Calculated properties

PbCuOSe (P4/nmm) | r2SCAN, from the optical spectrum | Drude plasma energy ħω_p: 2.93 eV
Na₄Li₇MgSn₄ (P4̄3m, no. 215) | r2SCAN, from the optical spectrum | Drude plasma energy ħω_p: 4.14 eV